Q: What does DFT-r2SCAN give for the (21-31) surface of Fe2P-type Pt2Ge (P-62m)?
A: The surface energy is 1.27 J/m².

Q: What does r²SCAN+rVV10 give for LaNiIn4 (Cmcm)?
A: The formation energy is -0.51 eV per atom.

Q: What does HSE06 + SOC give for Zn0.875Cd0.125Se0.6875Te0.3125/Hg0.6875Zn0.3125S0.875Te0.125 on InP(110)?
A: The electron barrier from the first layer into the second is -1.102 eV, the hole barrier from the first layer into the second is 0.129 eV, the computed first layer's gap is 1.670 eV and the computed second layer's gap is 0.698 eV.

Q: What does HSE06 + SOC give for CB electrons in rhombohedral Mg3MoO6 (R-3)?
A: The highest power factor over relaxation time (300 K) is 19 ×10¹⁰ W/(m K² s), the highest power factor over relaxation time (600 K) is 24 ×10¹⁰ W/(m K² s) and the highest power factor over relaxation time (900 K) is 23 ×10¹⁰ W/(m K² s).

Task: estimate the r²SCAN+U with 3 eV on V result for orthorhombic VO (010) (Pmmn) (on: cation, u: V 3).
Answer: adsorption energy of CO on a metal or metalloid ion -0.85 eV, adsorption energy of H2O on a metal or metalloid ion -0.66 eV and adsorption energy of CO on a metal or metalloid ion less that of H2O -0.19 eV

Q: What does DFT-r2SCAN give for orthorhombic CeReB4 (Pbam)?
A: The colour CIELAB (L*) is 74, the colour CIELAB (a*) is -2, the colour CIELAB (b*) is 1 and the colour CIELAB (C*) is 2.

Task: estimate the r²SCAN with HSE06 band edges result for a titanium interstitial in monoclinic In2Ti2O7 (C2/m).
Answer: zero phonon line (hole capture at charge +3) 2.81 eV, relaxation energy (hole capture at charge +3) 1.08 eV, mean phonon energy (hole capture at charge +3) 68 meV, lower bound on the Huang Rhys factor (hole capture at charge +3) 16.0, classical barrier to nonradiative capture (hole capture at charge +3) 0.69 eV and emission peak if radiative (hole capture at charge +3) 1.72 eV

Q: What does r²SCAN+rVV10, from the optical spectrum give for tetragonal AgCuZnAlS4 (I-4) (wavelength: 1064, thickness: 10)?
A: The plasma energy of the free electrons is 1.58 eV.